Calculated properties

Compound & Space group & Theory & Computed least direct gap [eV] \\
\hline
tetragonal niobium dioxide & #88 & r2SCAN meta-GGA & 0.80 \\